We ran r²SCAN on AmI$_3$O$_9$ in P2$_1$/c, no. 14 and found that its energy separation to the next valence band of the same spin is 0.00 eV and its energy distance to the opposite-spin VBM is 1.68 eV.
We ran r2SCAN+rVV10 on Cd2SnGeP4 in I-4 and found that its formation energy is -0.16 eV atom⁻¹.
When Ag$_3$NiNbO$_5$ in C2/m, no. 12 is calculated with r2SCAN+U, the computed lowest direct bandgap is 1.29 eV.
When Ni$_7$Ge$_2$Si in I4/mmm, no. 139 is calculated with r²SCAN, the per-atom electron population of the occupied Ni(3d) states is 8.9, the centroid of the occupied Ni 3d PDOS (E$_F$ = 0) is -2.12 eV, the per-atom electron population of the occupied Ge(4s) states is 1.5, the centroid of the occupied Ge 4s PDOS (E$_F$ = 0) is -9.83 eV, the per-atom electron population of the occupied Ge(4p) states is 3.2 and the centroid of the occupied Ge 4p PDOS (E$_F$ = 0) is -4.23 eV.
We ran r²SCAN on the 119Sn Mössbauer effect in La$_4$CoSn in C2/m, no. 12 and found that its δ$_{IS}$ (Sn, rel. to CaSnO$_3$ or SnO$_2$) is 1.82 mm/s, its nuclear quadrupole splitting of Sn is -0.33 mm/s, its Sn-site V$_{zz}$ is 3.94 ×10²¹ V/m² and its EFG asymmetry (Sn) is 0.26.
When CuMgF4 in I4/mcm is calculated with HSE, the computed band gap is 5.40 eV.
When ullmannite-type NiSbSe is calculated with PBEsol + SOC, the plasma frequency ω$_p$ is 3.1 eV, the root-mean-square Fermi velocity is 0.37 ×10⁶ m/s, the sum of the spin-up and spin-down DOS at the Fermi energy is 0.49 per eV per atom, the total e–ph coupling constant is 0.26, the electron-phonon coupling parameter for transport is 0.26 and the λ$_{tr}$-weighted median phonon energy is 16 meV.
We ran r²SCAN on TiPt$_{12}$In$_3$ in P4/mmm, no. 123 and found that its mean net atomic charge of Ti from Bader analysis is 1.71 e, its mean net atomic charge of Pt from Bader analysis is -0.43 e and its mean net atomic charge of In from Bader analysis is 1.13 e.
When PmPdSbO$_6$ in P-31c, no. 163 is calculated with r²SCAN (remark: 4f levels left out), the energy above the convex hull is 0.0 meV per atom, the mass density is 6.53 g/cm^3 and the E$_{form}$ (SOC) is -1.879 eV atom⁻¹.
We ran HSE06+D3(BJ) on Bi4STe5 in Cm and found that its computed band gap is 0.89 eV.
When a V$_2$AlC (0001) contact on AgCoO$_2$ (0001) is calculated with r2SCAN+rVV10 with HSE06 band edges (remark: this method failed a lab check: a barrier's change between two metals on one substrate), the n-type Schottky barrier height is 1.48 eV and the p-type Schottky barrier height is 1.31 eV.
When YCoB$_2$O$_6$ in Pbcn, no. 60 is calculated with r2SCAN+U, the mass density is 4.89 g/cm^3.
When the (101) surface of Ti2Si in I4/mcm (ending in Ti over Si) is calculated with r²SCAN, the electron work function is 3.57 eV.
When scheelite-type barium tungstate in I4$_1$/a, no. 88 is calculated with r²SCAN, the percent change in lattice parameter a per 1% change in volume is 0.28 and the Δc/c$_0$ in percent at a ΔV/V$_0$ of 1% is 0.45.
When Zr2Pd on ZnTe(001) is calculated with r2SCAN with HSE06 band edges (remark: this method failed its lab check), the n-type Schottky barrier height is 1.12 eV and the p-type Schottky barrier height is 0.84 eV.
When Y$_4$MgRh$_5$ in P4/mmm, no. 123 is calculated with r²SCAN, the 11 component of the elastic stiffness tensor in Voigt notation is 182 GPa, the 12 component of the elastic stiffness tensor in Voigt notation is 85.7 GPa, the 13 component of the elastic stiffness tensor in Voigt notation is 82.2 GPa, the 33 component of the elastic stiffness tensor in Voigt notation is 195 GPa, the 44 component of the elastic stiffness tensor in Voigt notation is 41.3 GPa and the 66 component of the elastic stiffness tensor in Voigt notation is 45.6 GPa.
When K2YHfS4 in P2/m is calculated with r²SCAN, the Y 4d contribution to N(E$_F$) in states per eV per Y atom is 0.56, the Hf 5d contribution to N(E$_F$) in states per eV per Hf atom is 1.28 and the S 3p contribution to N(E$_F$) in states per eV per S atom is 0.075.
When CaSbO$_3$ in R-3, no. 148 (shear strain of +3% between the [11-20] and [0001] directions) is calculated with HSE, the computed band gap is 2.54 eV.
When strontium manganite in P6$_3$mc, no. 186 is calculated with HSE, the highest Mn on-site moment magnitude within atom-centered spheres is 2.56 Bohr magnetons. In experiments on SrMnO3 (cubic, Pm-3m), the ordered moment is 2.6 μB (for Mn, 77 K).
When Be on Al's site in Al2(CN2)3 in R-3c (in equilibrium with the phases into which the crystal would decompose) is calculated with r2SCAN with HSE06 band edges (remark: further charges may be stable), the defect formation energy of the 0 charge state for E$_F$ at the valence band edge is 2.40 eV and the defect formation energy of the -1 charge state for E$_F$ at the valence band edge is 3.84 eV.
We ran a model fitted to full electron-phonon transport (PBEsol, on bands fitted to HSE06's, with spin-orbit coupling) on BaO$_3$ in Aea2, no. 41 and found that its optimized power factor S²σ for electron doping (directional mean, model calibrated on full matrix elements) is 1.1 μW/(cm K²).
We ran r2SCAN+U on Rb2Cu3(SeO3)4 in P-1 and found that its formation energy is -1.13 eV atom⁻¹.
We ran mBEEF on CaRu$_2$SiP in I4mm, no. 107 and found that its atomic volume is 16.2 Å3/atom.
When ordered ZnTe$_{0.25}$Se$_{0.75}$ in R3m, no. 160 is calculated with r2SCAN+rVV10, the α$_V$/3 at 300 K is 7.6 ×10⁻⁶ K⁻¹, the average linear CTE (300–1000 K) is 8.0 ×10⁻⁶ K⁻¹, the fully quasi-harmonic thermal expansion coefficient at 300 K is 7.9 ×10⁻⁶ K⁻¹, the mean Gruneisen coefficient γ(300 K) is 0.85, the (∂P/∂T)_V at 300 K is 1.4 MPa/K and the ZPE-induced relative change in equilibrium volume is 0.39 % of volume.